DFT results

* Al2Ga3P3Sb2 [Imm2], -2% biaxial strain in the (001) plane: PBEsol lowest zone-centre optic mode frequency (negative when imaginary) 40.85 cm-1
* Nb3Cr3C [Fd-3m], at 600 K: r2SCAN median phonon mean free path for heat conduction 57 nm, κ-weighted median phonon speed 3.7 km/s, median lifetime of the phonons responsible for heat conduction 12 ps
* FeRu5V4 [P4/mmm]: r2SCAN ε″ (interband, 3 eV) 36, ε″ (interband, 5 eV) 11
* CuHf3Sb2Zr3 [P-62m]: r2SCAN ε″ (interband, 3 eV) 13, ε″ (interband, 5 eV) 8.9
* In(NO3)3·5H2O [C2/c]: r2SCAN + spin-orbit coupling spin splitting of the valence band 0.00 meV, valence-band spin-splitting coefficient α 0.00 eV Å, spin splitting of the conduction band 0.00 meV, conduction-band spin-splitting coefficient α 0.00 eV Å
* B3O9Sr3V [R-3], at 300 K: r2SCAN+U median phonon mean free path for heat conduction 19 nm, κ-weighted median phonon speed 3.3 km/s, median lifetime of the phonons responsible for heat conduction 5.9 ps
* Ba2Ca(BO3)2 [C2/m], interstitial H: HSE06 (+/-) charge transition level above the VBM 3.60 eV, (+/-) charge transition level below the CBM 2.30 eV
* MgGa5 [C2/m]: r2SCAN ε″ (interband, 0.5 eV) 179, ε″ (interband, 0.75 eV) 115, ε″ (interband, 1 eV) 79, ε″ (interband, 1.25 eV) 50, ε″ (interband, 1.5 eV) 36, ε″ (interband, 2 eV) 25
* Ba2MoO5 [P1]: r2SCAN stiffness matrix element C11 63.6 GPa, stiffness matrix element C12 37.4 GPa, stiffness matrix element C13 27.6 GPa, stiffness matrix element C22 58.1 GPa, stiffness matrix element C23 35.8 GPa, stiffness matrix element C33 62.5 GPa
* Ba3In2O6 [I4/mmm], hole carriers: r2SCAN + spin-orbit coupling S (600 K, doping 1e+18 cm⁻³) 664 uV/K, S (600 K, doping 1e+19 cm⁻³) 466 uV/K, S (600 K, doping 1e+20 cm⁻³) 272 uV/K, S (600 K, doping 1e+21 cm⁻³) 116 uV/K
* PbCd2SeTe2 [P3m1]: PBEsol calculated min. direct gap 1.012 eV
* Ca5FP3 [P63/mcm]: r2SCAN convex hull distance ΔE_hull 0.0 meV per atom, atomization energy per atom 4.21 eV per atom, density 2.71 g/cm^3